Simulation summary

Within r2SCAN meta-GGA, YHfRhIr [F-43m] is found to have an E_f of -0.88 eV atom⁻¹.
Within DFT-LDA, Ag2ZnHfTe4 [I-42m] is found to have a theoretical bandgap energy of 0.51 eV.
the MnPt2Cu6 (100) surface [C2/m] (film 5.3 angstroms in thickness) was studied in r2SCAN meta-GGA (remark: not the ground state), where its magnetization M equals 0.52 μB/atom.
Within r2SCAN meta-GGA, the (10-11) surface of stumpflite (PtSb) (outermost layer half a plane of Pt, subsurface Sb) is found to have a directionally averaged tensile surface stress of 0.4 N/m.
Cu on the Nb site in ferroelectric lithium niobate was studied in r²SCAN with HSE06 band edges (remark: further charges may be stable), where its (+2/+1) level relative to the valence band maximum equals 1.33 eV, its (+2/+1) level's depth below the conduction band minimum equals 3.70 eV, its (+1/-2) level relative to the valence band maximum equals 1.54 eV and its (+1/-2) level's depth below the conduction band minimum equals 3.49 eV.
Within HSE06 hybrid DFT, an O vacancy in YAP (yttrium orthoaluminate) (crystallographic site 4c, frac. coords. [0.48, 0.25, 0.58]) (remark: further charges may be stable) is found to have a spectral width of the emission at room temperature (e⁻ capture, initial q = +2) of 0.73 eV.
AlInW2O8 [P-3m1] was studied in HSE06 hybrid DFT, where its theoretical smallest direct gap equals 5.448 eV.
zinc-blende CdSe [F-43m] was studied in r²SCAN and r²SCAN+rVV10 (remark: signs depend on the cell's orientation), where its ionic contribution to the electro-optic coefficient r41 equals -0.75 pm/V.